According to r2SCAN+rVV10 with HSE06 band edges, F-43m SiGe(110) on F-43m GaP(110) (remark: not checked against measurements) has a band offset VBM(SiGe) − VBM(GaP) of 0.90 eV.
At the r2SCAN+rVV10 with HSE06 band edges level, P-3m1 CaCd2P2(0001) on P21/c Ba2TiO4(001), fit 2 shows a band offset VBM(CaCd2P2) − VBM(Ba2TiO4) of 2.48 eV and a band offset CBM(CaCd2P2) − CBM(Ba2TiO4) of -1.67 eV.
According to r2SCAN+rVV10 with HSE06 band edges, tungsten diselenide (0001) with a Na2HgO2(001) overlayer has a band offset VBM(Na2HgO2) − VBM(WSe2) of 0.20 eV and a band offset CBM(Na2HgO2) − CBM(WSe2) of 1.57 eV.
At the r2SCAN+rVV10 with HSE06 band edges level, rhombohedral indium monoselenide (0001) with a BaCu4S3(010) overlayer shows a band offset VBM(BaCu4S3) − VBM(InSe) of 1.05 eV and a band offset CBM(BaCu4S3) − CBM(InSe) of 0.793 eV.
At the r2SCAN+rVV10 with HSE06 band edges level, F-43m BN(110) on C2221 Y3TaO7(010) shows a band offset VBM(BN) − VBM(Y3TaO7) of -0.32 eV and a band offset CBM(BN) − CBM(Y3TaO7) of 0.41 eV.
According to r2SCAN+rVV10 with HSE06 band edges, Cmcm Ta3N5(110) on Pmc21 InGaN2(010) [wurtzite (10-10)] has a band offset VBM(Ta3N5) − VBM(InGaN2) of 0.35 eV and a band offset CBM(Ta3N5) − CBM(InGaN2) of 0.99 eV.
At the r2SCAN+rVV10 with HSE06 band edges level, trigonal silica(10-11) with a magnesium tungstate (010) overlayer, fit 2 shows a band offset VBM(MgWO4) − VBM(SiO2) of -0.0790 eV and a band offset CBM(MgWO4) − CBM(SiO2) of -3.13 eV.
According to r2SCAN+rVV10 with HSE06 band edges, F-43m CdS(110) on Cmce Ba2PdF6(100) has a band offset VBM(CdS) − VBM(Ba2PdF6) of 1.93 eV and a band offset CBM(CdS) − CBM(Ba2PdF6) of 0.01 eV.
At the r2SCAN+rVV10 with dielectric-dependent hybrid r2SCAN band edges level, gallium arsenide (100) with an InGaAs2(001) [zincblende (100)] overlayer, fit 2 (remark: not checked against measurements) shows a band offset VBM(InGaAs2) − VBM(GaAs) of 0.11 eV and a band offset CBM(InGaAs2) − CBM(GaAs) of -0.65 eV.
According to r2SCAN+rVV10 with HSE06 band edges, hexagonal molybdenum ditelluride (0001) with an aluminum fluoride (0001) overlayer has a band offset VBM(AlF3) − VBM(MoTe2) of -9.37 eV and a band offset CBM(AlF3) − CBM(MoTe2) of 0.17 eV.
According to r2SCAN+rVV10 with HSE06 band edges, CuPN2(100) with a RbLaS2(0001) overlayer, fit 3 has a band offset VBM(RbLaS2) − VBM(CuPN2) of 0.594 eV and a band offset CBM(RbLaS2) − CBM(CuPN2) of 0.734 eV.
At the r2SCAN+rVV10 with HSE06 band edges level, R-3 ZnTiO3(10-14) on F-43m ZnTe(110) shows a band offset VBM(ZnTiO3) − VBM(ZnTe) of -2.97 eV and a band offset CBM(ZnTiO3) − CBM(ZnTe) of -0.25 eV.
At the r2SCAN+rVV10 with HSE06 band edges level, strontium titanate (110) with a cesium peroxide (011) overlayer shows a band offset VBM(CsO) − VBM(SrTiO3) of 2.51 eV and a band offset CBM(CsO) − CBM(SrTiO3) of 2.41 eV.
According to r2SCAN+rVV10 with HSE06 band edges, P42/nmc ZrO2(101) on Fm-3m SrF2(111) has a band offset VBM(ZrO2) − VBM(SrF2) of 2.45 eV and a band offset CBM(ZrO2) − CBM(SrF2) of -0.924 eV.
According to r2SCAN+rVV10 with HSE06 band edges, tricalcium tungstate (001) with a ruthenium diarsenide (010) overlayer has a band offset VBM(RuAs2) − VBM(Ca3WO6) of 2.46 eV and a band offset CBM(RuAs2) − CBM(Ca3WO6) of -1.17 eV.
At the r2SCAN+rVV10 with HSE06 band edges level, cubic zirconia(111) with a CaPtO3(010) overlayer shows a band offset VBM(CaPtO3) − VBM(ZrO2) of 0.773 eV and a band offset CBM(CaPtO3) − CBM(ZrO2) of -1.11 eV.
According to r2SCAN+rVV10 with HSE06 band edges, SnF3(100) with a sodium bromide (100) overlayer has a band offset VBM(NaBr) − VBM(SnF3) of 0.937 eV and a band offset CBM(NaBr) − CBM(SnF3) of 2.30 eV.
According to r2SCAN+rVV10 with HSE06 band edges, aluminum antimonide (110) with a copper germanium selenide (010) overlayer has a band offset VBM(Cu2GeSe3) − VBM(AlSb) of 0.29 eV and a band offset CBM(Cu2GeSe3) − CBM(AlSb) of -0.78 eV.
At the r2SCAN+rVV10 with HSE06 band edges level, Fm-3m LiH(100) on I4/mmm Ba2ZrO4(001) shows a band offset VBM(LiH) − VBM(Ba2ZrO4) of 1.26 eV and a band offset CBM(LiH) − CBM(Ba2ZrO4) of 0.610 eV.
According to r2SCAN+rVV10 with HSE06 band edges, Fd-3m Si(100) on Pna21 LiB3O5(210), fit 2 has a band offset VBM(Si) − VBM(LiB3O5) of 4.30 eV and a band offset CBM(Si) − CBM(LiB3O5) of -3.01 eV.
According to r2SCAN+rVV10 with HSE06 band edges, trigonal silica(01-11) with a rubidium auride (110) overlayer has a band offset VBM(RbAu) − VBM(SiO2) of 5.54 eV and a band offset CBM(RbAu) − CBM(SiO2) of -2.15 eV.
At the r2SCAN+rVV10 with HSE06 band edges level, cesium hexachloroplumbate(IV) (110) with a ferroelectric orthorhombic hafnium oxide (110) overlayer shows a band offset VBM(HfO2) − VBM(Cs2PbCl6) of 0.383 eV and a band offset CBM(HfO2) − CBM(Cs2PbCl6) of 4.00 eV.
At the r2SCAN+rVV10 with HSE06 band edges level, Hg2GeSe4(001) with a magnesium oxide (100) overlayer shows a band offset VBM(MgO) − VBM(Hg2GeSe4) of -0.998 eV and a band offset CBM(MgO) − CBM(Hg2GeSe4) of 4.57 eV.
According to r2SCAN+rVV10 with HSE06 band edges, monoclinic alumina(100) with a lead telluride (100) overlayer has a band offset VBM(PbTe) − VBM(Al2O3) of 3.25 eV.
At the r2SCAN+rVV10 with HSE06 band edges level, indium nitride (11-20) with a zinc gallate (100) overlayer shows a band offset VBM(ZnGa2O4) − VBM(InN) of -2.29 eV and a band offset CBM(ZnGa2O4) − CBM(InN) of 1.45 eV.
At the r2SCAN+rVV10 with HSE06 band edges level, arsenic pentoxide (100) with a gallium phosphide (100) overlayer shows a band offset VBM(GaP) − VBM(As2O5) of 3.83 eV and a band offset CBM(GaP) − CBM(As2O5) of 2.26 eV.
According to r2SCAN+rVV10 with HSE06 band edges, barium stannate (100) with a KDyS2(0001) overlayer, fit 3 (remark: 4f levels left out) has a band offset VBM(KDyS2) − VBM(BaSnO3) of 2.09 eV and a band offset CBM(KDyS2) − CBM(BaSnO3) of 2.66 eV.
At the r2SCAN+rVV10 with HSE06 band edges level, P-3m1 La2O3(0001) on Fddd RuAl2(001) shows a band offset VBM(La2O3) − VBM(RuAl2) of -3.58 eV and a band offset CBM(La2O3) − CBM(RuAl2) of 1.10 eV.
At the r2SCAN+rVV10 with HSE06 band edges level, tin dioxide (100) with a dicalcium stannide (100) overlayer shows a band offset VBM(Ca2Sn) − VBM(SnO2) of 3.85 eV and a band offset CBM(Ca2Sn) − CBM(SnO2) of 1.38 eV.
At the r2SCAN+rVV10 with HSE06 band edges level, sodium telluride (110) with an yttrium oxide (110) overlayer shows a band offset VBM(Y2O3) − VBM(Na2Te) of -2.06 eV and a band offset CBM(Y2O3) − CBM(Na2Te) of 0.901 eV.
According to r2SCAN+rVV10 with HSE06 band edges, Ba2Bi2O5(10-1) with a CsS(010) overlayer has a band offset VBM(CsS) − VBM(Ba2Bi2O5) of 1.13 eV and a band offset CBM(CsS) − CBM(Ba2Bi2O5) of 1.10 eV.
According to r2SCAN+rVV10 with HSE06 band edges, titanium dioxide (101) [I41/amd] with a GST124(0001) overlayer has a band offset VBM(GeSb2Te4) − VBM(TiO2) of 3.40 eV.